DFT results

SrY2In2 in P4/mbm by r²SCAN => closest Y–In contact distance 3.17 Å, nearest-neighbour Sr–Sr distance 3.48 Å
Au(H5O2)(NO3)4·H2O in C2/c by r2SCAN+rVV10 => closest H–O contact distance 0.97 Å, closest N–O contact distance 1.21 Å, closest Au–O contact distance 2.01 Å
RbScInTe3 in P2_1/m by r2SCAN+rVV10 => closest In–Te contact distance 2.83 Å, closest Sc–Te contact distance 2.90 Å, closest Rb–Te contact distance 3.59 Å
Ba2TbAg5S6 in C2/m by r²SCAN => closest Ag–S contact distance 2.39 Å, closest Tb–S contact distance 2.79 Å, closest Ba–S contact distance 3.16 Å
TaZn2 in Fd-3m by r²SCAN => nearest-neighbour Zn–Zn distance 2.49 Å, closest Ta–Zn contact distance 2.92 Å
C8H18Cl3FeN2O6 in C2 by r2SCAN+U+rVV10 => closest Fe–Cl contact distance 2.31 Å
CsCuCl6 in P-1 by r2SCAN+rVV10 => nearest-neighbour Cl–Cl distance 2.07 Å, closest Cu–Cl contact distance 2.16 Å, closest Cs–Cl contact distance 3.44 Å
KNaFe2Br8 in P-3 by r2SCAN+U+rVV10 => closest Fe–Br contact distance 2.35 Å, closest Na–Br contact distance 2.90 Å, closest K–Br contact distance 3.81 Å
LiSrBS3 in Pnma by r²SCAN => closest B–S contact distance 1.82 Å, closest Li–S contact distance 2.44 Å, closest Sr–S contact distance 3.01 Å
C38H34N6 in P-1 by r2SCAN+rVV10 => closest H–N contact distance 1.01 Å, closest C–H contact distance 1.08 Å, closest C–N contact distance 1.29 Å, nearest-neighbour C–C distance 1.37 Å
Au2InGaO6 in C2/c by r²SCAN => closest Ga–O contact distance 1.95 Å, closest Au–O contact distance 1.98 Å, closest In–O contact distance 2.15 Å
KNa3F4 in Cmmm by r²SCAN => closest Na–F contact distance 2.29 Å, closest K–F contact distance 2.51 Å